Calculations on Mg2Pd3Al5 in Cmc2_1 with r2SCAN yield an unscreened plasma frequency of 4.40 eV, an RMS Fermi velocity of 6.39 ×10⁵ m/s, a resistivity–mean free path product (ρλ) of 17.3 ×10⁻¹⁶ Ω m², a smallest intraband plasma frequency of 3.15 eV, a maximum plasma energy ħω_p of 5.42 eV and a ρλ along the most favorable axis of 12.1 ×10⁻¹⁶ Ω m².